First-principles data

Hf3Te2 in I4/mmm by anisotropic Eliashberg theory in PBEsol, with spin-orbit coupling -> superconducting transition temperature from anisotropic Eliashberg theory including spin-orbit coupling 0.1 K